First-principles data

Calculations on ScRuCuAl (Pmmm) with r2SCAN meta-GGA yield an electronic density of states at the Fermi level N(EF) of 0.48 per eV per atom.

With r2SCAN meta-GGA, we obtain for Li2CdPb (Fm-3m) an electronic density of states at the Fermi level N(EF) of 0.30 per eV per atom.